We ran r²SCAN on Sr<sub>2</sub>Rh<sub>3</sub>Pb [No. 166] and found that its volume of the unit cell (hexagonal axes, 18 atoms) is 380.3 Å³. We ran r²SCAN on MgCd<sub>2</sub>Zn<sub>5</sub>S<sub>8</sub> [No. 156] and found that its cell volume is 341.4 Å³ and its number of formula units Z is 1. We ran TPSS on Na<sub>2</sub>Zn<sub>2</sub>AsP [No. 115] and found that its unit cell volume is 119.6 Å³ and its number of formula units Z is 1. When Ta<sub>2</sub>Sb [No. 129] is calculated with r2SCAN+rVV10, the unit cell volume is 125.7 Å³, the number of atoms in the cell is 6 and the volume per atom is 20.95 Å³.